First-principles data

Compound, Symmetry, Case, Functional, Result
SmMo2O7F, P2/c, -, r2SCAN meta-GGA, hole effective mass at 2° from the a axis 1.4 m₀; mh* (2° from c*) 6.5 m₀; hole effective mass along the b axis 19 m₀
monolayer WSSe (Se side down) on Ti(10-11), -, -, r2SCAN+rVV10, rigid work of separation 1.686 J/m²; monolayer–substrate separation 2.153 angstrom; contact work function 4.045 eV; sheet-induced vacuum level shift 0.777 eV
SrMg2Bi2, P-3m1, -, GW (G0W0 from r2SCAN), calculated energy band gap 1.50 eV
MgZn4S5, P3m1, -, r2SCAN meta-GGA, B/G 2.39; speed of longitudinal sound waves 5.59 km s⁻¹; S-wave velocity VS 2.90 km s⁻¹; Debye velocity 3.24 km s⁻¹; Debye temperature (ΘD) 354 K; lower limit of lattice thermal conductivity 0.85 W/m-K
Rb2PbPuS4, P2/m, -, r2SCAN+rVV10, hole effective mass at 5° from the a axis 0.51 m₀; hole effective mass along the b axis 1.2 m₀; mh* (5° from c*) 3.8 m₀
KGdMnTe3, Cmcm, -, r2SCAN+rVV10, Gd-site μ_spin magnitude (incl. SOC) 7.01 μB; Mn-site μ_spin magnitude (incl. SOC) 4.25 μB
Zn8Ga2Al, C2/m, -, r2SCAN meta-GGA, mean net atomic charge of Zn from Bader analysis -0.10 e; mean net atomic charge of Ga from Bader analysis -0.05 e; mean net atomic charge of Al from Bader analysis 0.88 e
NpPt5Si, P4/mmm, -, r2SCAN meta-GGA, Np 6d PDOS at EF (states/eV/Np atom) 0.091; Np 5f PDOS at EF (states/eV/Np atom) 1.70; Pt 5d PDOS at EF (states/eV/Pt atom) 0.12; Si 3p PDOS at EF (states/eV/Si atom) 0.12
Cs3AgCr2O8, P-3m1, -, r2SCAN meta-GGA, calculated Eg^dir 2.92 eV
Hg3ZnSTe3, R3m, -, GW (G0W0 from HSE06), calculated energy band gap 0.59 eV
ScPd2Zn3, P6/mmm, -, r2SCAN meta-GGA, "optical dielectric constant (real part, 633 nm) -5.9; dielectric loss factor ε″ at 633 nm wavelength 10"
BaIrSb, P213, -, r2SCAN+rVV10, wavelength at the reflectance minimum 690 nm; dip reflectivity R_dip 42 %
KNaNdTaO5, P4/nmm, "Ti on the Ta site, in the growth that favours it most", r2SCAN with HSE06 band edges, formation energy for EF in the middle of the band gap -0.33 eV
Ba2Mg(BO3)2, R-3m, O vacancy, r2SCAN with HSE06 band edges, (2+/+) thermodynamic transition level above the valence band edge 2.59 eV; (2+/+) thermodynamic transition level below the conduction band edge 4.02 eV; (+/0) thermodynamic transition level above the valence band edge 3.29 eV; (+/0) thermodynamic transition level below the conduction band edge 3.32 eV; (0/-) thermodynamic transition level above the valence band edge 5.18 eV; (0/-) thermodynamic transition level below the conduction band edge 1.42 eV
C4H4N4O2Zn, P21/c, -, r2SCAN+rVV10, N 2p PDOS per atom integrated over occupied states 3.4; occupied N 2p band center relative to the valence band maximum -3.65 eV; H 1s PDOS per atom integrated over occupied states 0.7; occupied H 1s band center relative to the valence band maximum -4.52 eV
CrPSe3S, C2/m, -, r2SCAN+rVV10, single-crystal elastic constant C11 117 GPa; single-crystal elastic constant C12 32.4 GPa; single-crystal elastic constant C13 14.3 GPa; single-crystal elastic constant C22 74.4 GPa; single-crystal elastic constant C23 9.9 GPa; single-crystal elastic constant C33 29.6 GPa